amorphous Ge35Te65 was studied in r2SCAN+rVV10 (remark: a learned potential made the glass), where its specific heat capacity in the harmonic approximation at 500 K equals 0.228 kJ/(kg K) and its specific heat capacity in the harmonic approximation at 600 K equals 0.228 kJ/(kg K).
Within r2SCAN+rVV10, germanium-tellurium-selenium-sulfur glass (20 at.% Ge, 30 at.% Te, 25 at.% Se and 25 at.% S) (remark: a learned potential made the glass) is found to have a specific heat capacity in the harmonic approximation at 100 K of 0.206 kJ/(kg K), a specific heat capacity in the harmonic approximation at 150 K of 0.246 kJ/(kg K), a specific heat capacity in the harmonic approximation at 200 K of 0.268 kJ/(kg K), a specific heat capacity in the harmonic approximation at 250 K of 0.281 kJ/(kg K), a specific heat capacity in the harmonic approximation at 300 K of 0.289 kJ/(kg K) and a specific heat capacity in the harmonic approximation at 400 K of 0.297 kJ/(kg K).
Ti-Pb-O glass (cation ratio Ti:Pb = 61:39) was studied in r2SCAN+rVV10 (remark: a learned potential made the glass), where its specific heat capacity in the harmonic approximation at 100 K equals 0.174 kJ/(kg K), its specific heat capacity in the harmonic approximation at 150 K equals 0.247 kJ/(kg K), its specific heat capacity in the harmonic approximation at 200 K equals 0.302 kJ/(kg K), its specific heat capacity in the harmonic approximation at 250 K equals 0.343 kJ/(kg K), its specific heat capacity in the harmonic approximation at 300 K equals 0.373 kJ/(kg K) and its specific heat capacity in the harmonic approximation at 400 K equals 0.411 kJ/(kg K).
(Ti0.83Zr0.17)O2 glass was studied in r2SCAN+rVV10 (remark: a learned potential made the glass), where its specific heat capacity in the harmonic approximation at 500 K equals 0.755 kJ/(kg K) and its specific heat capacity in the harmonic approximation at 600 K equals 0.784 kJ/(kg K).
ITO glass (In:Sn = 91:9) was studied in r2SCAN+rVV10 (remark: a learned potential made the glass), where its specific heat capacity in the harmonic approximation at 100 K equals 0.164 kJ/(kg K), its specific heat capacity in the harmonic approximation at 150 K equals 0.237 kJ/(kg K), its specific heat capacity in the harmonic approximation at 200 K equals 0.292 kJ/(kg K), its specific heat capacity in the harmonic approximation at 250 K equals 0.332 kJ/(kg K), its specific heat capacity in the harmonic approximation at 300 K equals 0.360 kJ/(kg K) and its specific heat capacity in the harmonic approximation at 400 K equals 0.395 kJ/(kg K).
Si35.3Ca5.7O24.2N34.8 glass was studied in r2SCAN+rVV10 (remark: a learned potential made the glass), where its specific heat capacity in the harmonic approximation at 100 K equals 0.212 kJ/(kg K), its specific heat capacity in the harmonic approximation at 150 K equals 0.362 kJ/(kg K), its specific heat capacity in the harmonic approximation at 200 K equals 0.494 kJ/(kg K), its specific heat capacity in the harmonic approximation at 250 K equals 0.607 kJ/(kg K), its specific heat capacity in the harmonic approximation at 300 K equals 0.701 kJ/(kg K) and its specific heat capacity in the harmonic approximation at 400 K equals 0.843 kJ/(kg K).
Within r2SCAN+rVV10, Hf-Ta-Zr-La-O glass (cation ratio Hf:Ta:Zr:La = 70:12:10:8) (remark: a learned potential made the glass) is found to have a specific heat capacity in the harmonic approximation at 500 K of 0.338 kJ/(kg K) and a specific heat capacity in the harmonic approximation at 600 K of 0.349 kJ/(kg K).
germanium-silicon-tellurium glass (27 at.% Ge, 42 at.% Si and 31 at.% Te) was studied in r2SCAN+rVV10 (remark: a learned potential made the glass), where its specific heat capacity in the harmonic approximation at 100 K equals 0.199 kJ/(kg K), its specific heat capacity in the harmonic approximation at 150 K equals 0.251 kJ/(kg K), its specific heat capacity in the harmonic approximation at 200 K equals 0.283 kJ/(kg K), its specific heat capacity in the harmonic approximation at 250 K equals 0.303 kJ/(kg K), its specific heat capacity in the harmonic approximation at 300 K equals 0.316 kJ/(kg K) and its specific heat capacity in the harmonic approximation at 400 K equals 0.330 kJ/(kg K).
Within r2SCAN+rVV10, an amorphous solid of 22.0% Ga, 24.0% Sn, 54.0% Te by atoms (remark: a learned potential made the glass) is found to have a specific heat capacity in the harmonic approximation at 100 K of 0.180 kJ/(kg K), a specific heat capacity in the harmonic approximation at 150 K of 0.200 kJ/(kg K), a specific heat capacity in the harmonic approximation at 200 K of 0.209 kJ/(kg K), a specific heat capacity in the harmonic approximation at 250 K of 0.213 kJ/(kg K), a specific heat capacity in the harmonic approximation at 300 K of 0.215 kJ/(kg K) and a specific heat capacity in the harmonic approximation at 400 K of 0.218 kJ/(kg K).
Al27.5Hf12.4O48.1N12 glass was studied in r2SCAN+rVV10 (remark: a learned potential made the glass), where its specific heat capacity in the harmonic approximation at 500 K equals 0.547 kJ/(kg K) and its specific heat capacity in the harmonic approximation at 600 K equals 0.573 kJ/(kg K).
germanium-arsenic-tellurium-selenium glass (22 at.% Ge, 14 at.% As, 11 at.% Te and 53 at.% Se) was studied in r2SCAN+rVV10 (remark: a learned potential made the glass), where its specific heat capacity in the harmonic approximation at 100 K equals 0.209 kJ/(kg K), its specific heat capacity in the harmonic approximation at 150 K equals 0.249 kJ/(kg K), its specific heat capacity in the harmonic approximation at 200 K equals 0.270 kJ/(kg K), its specific heat capacity in the harmonic approximation at 250 K equals 0.281 kJ/(kg K), its specific heat capacity in the harmonic approximation at 300 K equals 0.287 kJ/(kg K) and its specific heat capacity in the harmonic approximation at 400 K equals 0.294 kJ/(kg K).
amorphous Zr54Ti24Ni22 was studied in DFT-r2SCAN (remark: a learned potential made the glass), where its specific heat capacity in the harmonic approximation at 500 K equals 0.332 kJ/(kg K) and its specific heat capacity in the harmonic approximation at 600 K equals 0.334 kJ/(kg K).